Calculated properties

Within r2SCAN, Sc3C2O [#164] (spin-orbit: if heavy) is found to have an Allen-Dynes logarithmic average frequency ω_ln (r2SCAN, any SOC correction included) of 40.0 meV, a λ⟨ω²⟩ (r2SCAN, with any SOC correction) of 669 meV² and a thermodynamic critical field μ₀H_c(T = 0 K) of 0 mT.